Fr₂CrAs₂ (space group Ibam, orthorhombic) was studied in r2SCAN+rVV10, where its EFG tensor eigenvalue V_zz for As equals 9.53 ×10²¹ V/m², its η_Q(As) equals 0.39, its modulus of the arsenic nuclear quadrupole coupling e²Qq/h equals 71.6 MHz and its maximum arsenic nuclear quadrupole resonance (NQR) frequency equals 36.7 MHz. Within HSE06, a neutral Se vacancy in a sheet of In2S2Se (35-atom cell, from the pure elements) (remark: doubtful: it includes the strain energy of another functional's geometry) is found to have an E_form of 1.80 eV. a vertical In2Se3-oct/Bi₂Te₂S heterostructure of monolayers was studied in r2SCAN+rVV10, where its E_b equals 14.46 meV/Å^2 and its separation between the two sheets equals 3.469 Å. Within r2SCAN, Fe₂Pt₃Zn (space group P4/mmm, tetragonal) is found to have an iron 3d occupation number per atom of 6.5, a centroid of the occupied Fe 3d PDOS (E_F = 0) of -3.42 eV, a platinum 5d occupation number per atom of 9.1, a centroid of the occupied Pt 5d PDOS (E_F = 0) of -3.69 eV, a zinc 3d occupation number per atom of 10 and a centroid of the occupied Zn 3d PDOS (E_F = 0) of -7.47 eV.